Simulation summary

r²SCAN+rVV10 run on Al1 C1 Fe1 Sc2 (P4/mmm, tetragonal), under 3 GPa pressure finished: atomic volume = 14.6 Å3/atom